Calculated properties

Q: What does PBE give for orthorhombic K2Pd3S4 (Fddd)?
A: The volume is 24.4 Å³/atom.